ZnNiFe4O8 in R3m / DFT (r2SCAN) / unit cell volume (hexagonal axes) 439.3 Å³ / number of formula units Z 3
GaAlTe2 in P21 / r2SCANh / conventional cell volume 1570 Å³ / number of atoms in the cell 48
Ba4Sb3As in P1 / PET-OMat-S (machine-learned potential) / conventional cell volume 315.9 Å³ / number of atoms in the cell 8 / volume per atom 39.49 Å³
Sc2Se in I4/mmm / DFT (LDA) / volume of the unit cell 216.9 Å³ / number of atoms in the cell 12
Sr3AsP2 in P-62m / r2SCAN+rVV10 / unit cell volume (Z = 2) 348.0 Å³
MnAuAg in I4mm / DFT-PBEsol / unit cell volume 95.73 Å³ / number of formula units Z 2
Hf2TiSe4Te2 in C2/m / r2SCAN+D3(BJ) / volume of the unit cell (Z = 2) 472.4 Å³
Li2CrOCl5 in Cm / PET-OMat-S (machine-learned potential) / volume of the conventional unit cell 416.5 Å³ / number of formula units Z 2
C6H9BrN2Se2 in C2/c / rVV10 / volume of the unit cell 1919 Å³ / number of atoms in the cell 160
InB2N2P in P3m1 / DFT (LDA) / cell volume 64.66 Å³ / number of formula units Z 1
Re3Ge in Pm-3n / MACE-MPA-0 (machine-learned potential) / volume of the unit cell (8 atoms) 117.6 Å³
Sr3SnTe4 in R3m / r2SCAN+rVV10 / unit cell volume (hexagonal axes, Z = 3) 875.5 Å³
defect chalcopyrite CoGa2S4 / hybrid DFT (HSE06) / unit cell volume 296.6 Å³ / number of atoms in the cell 14
InGa2AlS6 in C2/c / SevenNet-l3i5+D3(BJ) (machine-learned potential) / unit cell volume 808.5 Å³ / number of formula units Z 4
ZrTi3Fe4H4 in Fmm2 / DFT-PBEsol / conventional cell volume (48 atoms) 458.8 Å³
L12 Ni3Si / r2SCAN-L / cell volume (4 atoms) 42.30 Å³
ScAu4 in P21/m / DFT (r2SCAN) / cell volume (10 atoms) 178.5 Å³ / volume per atom 17.85 Å³
AgPo2Br in P21/c / r2SCAN+rVV10 / unit cell volume (Z = 4) 517.6 Å³
Cd2Zn8Se7STe2 in C2 / DFT-PBEsol / cell volume 967.2 Å³ / number of atoms in the cell 40
GaAlN2 in P3m1 / DFT (r2SCAN) / cell volume 43.67 Å³ / number of formula units Z 1 / volume per atom 10.92 Å³
ScNiGa5 in P4/mmm / DFT (r2SCAN) / volume of the conventional unit cell 111.5 Å³ / number of formula units Z 1
Y3Pd4 in R-3 / PET-MAD-S 1.6 (machine-learned potential) / unit-cell volume (hexagonal axes) 869.1 Å³ / number of formula units Z 6
K2As3 in Fmmm / DFT-PBE / cell volume V (Z = 8) 1327 Å³ / volume per atom 33.18 Å³
CrPt2 in Cmcm / SevenNet-0 (machine-learned potential) / volume of the conventional unit cell (12 atoms) 174.9 Å³
BiTiNbO6 in P1 / r2SCAN+rVV10 / unit cell volume 239.0 Å³ / number of formula units Z 2
ZrGe2SiO8 in Pmmm / DFT (LDA) / unit-cell volume 118.1 Å³ / number of atoms in the cell 12
MnZn4Se5 in R3m / DFT-PBEsol / volume of the conventional unit cell (hexagonal axes, 30 atoms) 685.4 Å³ / volume per atom 22.85 Å³
Cs4Hg3ZnIn2Ga2Te12 in C2/c / DFT (r2SCAN) / unit cell volume 3803 Å³ / number of atoms in the cell 96 / volume per atom 39.61 Å³
CdTiTeO6 in P-31c / SevenNet-l3i5 (machine-learned potential) / volume of the unit cell 231.8 Å³ / number of atoms in the cell 18 / volume per atom 12.88 Å³
B-Ta2O5 / DFT (r2SCAN) / unit-cell volume 335.2 Å³ / number of formula units Z 4
MoPt3Cu2 in P4/mmm / EAM (force field) / unit cell volume 82.89 Å³ / number of formula units Z 1
Na3Ga5S6 in C2/m / DFT (r2SCAN) / unit cell volume (Z = 2) 603.1 Å³